Calculated properties

compound & space group & method & result \\
\hline
monoclinic BiAgCaSe$_{3}$ & #11 & r2SCAN+rVV10 & centroid of the occupied Se 4p PDOS (E$_{VBM}$ = 0) -2.42 eV \\
monoclinic Bi$_{2}$LaCs$_{3}$Te$_{6}$ & #12 & r2SCAN+rVV10 & centroid of the occupied Bi 6s PDOS (E$_{VBM}$ = 0) -10.07 eV; per-atom electron population of the occupied Bi(6p) states 2.5; per-atom electron population of the occupied Te(5s) states 1.8; centroid of the occupied Te 5s PDOS (E$_{VBM}$ = 0) -9.64 eV; per-atom electron population of the occupied Te(5p) states 4.7; centroid of the occupied Te 5p PDOS (E$_{VBM}$ = 0) -1.08 eV \\
monoclinic Sn$_{3}$MnS$_{6}$ & #11 & r2SCAN & centroid of the occupied S 3p PDOS (E$_{VBM}$ = 0) -3.02 eV \\
Ba2CaIn2As4 & C2/m & r2SCAN+rVV10 & centroid of the occupied As 4s PDOS (E$_{VBM}$ = 0) -10.22 eV; per-atom electron population of the occupied As(4p) states 4.3; centroid of the occupied As 4p PDOS (E$_{VBM}$ = 0) -2.14 eV \\
monoclinic ordered CuGaSe$_{1.5}$S$_{0.5}$ & #5 & r2SCAN & centroid of the occupied Se 4p PDOS (E$_{VBM}$ = 0) -3.85 eV; per-atom electron population of the occupied S(3p) states 4.7; centroid of the occupied S 3p PDOS (E$_{VBM}$ = 0) -4.49 eV \\
MgAl2Te2Se2 & P1 & r2SCAN+rVV10 & centroid of the occupied Se 4p PDOS (E$_{VBM}$ = 0) -2.45 eV \\
monoclinic MnPb$_{5}$S$_{6}$ & #12 & r2SCAN+rVV10 & centroid of the occupied S 3p PDOS (E$_{VBM}$ = 0) -2.60 eV \\
Tl4AtCl3 & Cmmm & r2SCAN+rVV10 & centroid of the occupied Cl 3p PDOS (E$_{VBM}$ = 0) -2.53 eV \\
monoclinic UKCsS$_{3}$ & #15 & r2SCAN+rVV10 & centroid of the occupied U 5f PDOS (E$_{VBM}$ = 0) -0.74 eV; per-atom electron population of the occupied S(3p) states 4.7; centroid of the occupied S 3p PDOS (E$_{VBM}$ = 0) -2.34 eV \\
monoclinic PaNaRb$_{2}$Se$_{4}$ & #10 & r2SCAN+rVV10 & centroid of the occupied Se 4p PDOS (E$_{VBM}$ = 0) -1.40 eV \\
BaGa4Se7 & Pc & r2SCAN+rVV10 & centroid of the occupied Se 4p PDOS (E$_{VBM}$ = 0) -2.09 eV \\
trigonal PaRb$_{2}$Cl$_{6}$ & #164 & r2SCAN+rVV10 & centroid of the occupied Cl 3p PDOS (E$_{VBM}$ = 0) -4.16 eV \\
rhombohedral InNa$_{2}$CsBr$_{6}$ & #146 & r2SCAN+rVV10 & centroid of the occupied Br 4p PDOS (E$_{VBM}$ = 0) -1.05 eV \\
K2MgPuS4 & P2/m & r2SCAN & centroid of the occupied S 3p PDOS (E$_{VBM}$ = 0) -1.87 eV \\
trigonal PbCa$_{2}$Rb$_{3}$Br$_{9}$ & #164 & r2SCAN+rVV10 & centroid of the occupied Br 4p PDOS (E$_{VBM}$ = 0) -1.35 eV \\
rhombohedral Na$_{2}$KAsBr$_{6}$ & #146 & r2SCAN+rVV10 & centroid of the occupied Br 4p PDOS (E$_{VBM}$ = 0) -1.28 eV \\
orthorhombic AlRb$_{3}$Sb$_{2}$ & #72 & r2SCAN+rVV10 & centroid of the occupied Sb 5p PDOS (E$_{VBM}$ = 0) -1.28 eV \\
rhombohedral UFeBa$_{3}$Se$_{6}$ & #167 & r2SCAN+rVV10 & centroid of the occupied U 5f PDOS (E$_{VBM}$ = 0) -0.66 eV; per-atom electron population of the occupied Se(4p) states 5.0; centroid of the occupied Se 4p PDOS (E$_{VBM}$ = 0) -2.51 eV \\
Mn2CeI8 & C2/m & r2SCAN+U+rVV10 & centroid of the occupied I 5p PDOS (E$_{VBM}$ = 0) -1.52 eV \\
monoclinic Ba$_{2}$GeAs$_{2}$ & #14 & r2SCAN+rVV10 & centroid of the occupied As 4s PDOS (E$_{VBM}$ = 0) -9.91 eV; per-atom electron population of the occupied As(4p) states 4.4; centroid of the occupied As 4p PDOS (E$_{VBM}$ = 0) -1.75 eV \\
monoclinic AmK$_{2}$Cl$_{6}$ & #14 & r2SCAN+rVV10 & centroid of the occupied Cl 3p PDOS (E$_{VBM}$ = 0) -1.77 eV \\
Fr2AgBiI6 & Fm-3m & r2SCAN+rVV10 & centroid of the occupied I 5p PDOS (E$_{VBM}$ = 0) -1.81 eV \\
monoclinic CuBiBaTe$_{3}$ & #11 & r2SCAN+rVV10 & centroid of the occupied Cu 3d PDOS (E$_{VBM}$ = 0) -2.16 eV; per-atom electron population of the occupied Te(5s) states 1.8; centroid of the occupied Te 5s PDOS (E$_{VBM}$ = 0) -11.13 eV; per-atom electron population of the occupied Te(5p) states 4.8; centroid of the occupied Te 5p PDOS (E$_{VBM}$ = 0) -2.69 eV \\
tetragonal CdTl$_{4}$Br$_{6}$ & #128 & r2SCAN+rVV10 & centroid of the occupied Br 4p PDOS (E$_{VBM}$ = 0) -1.68 eV \\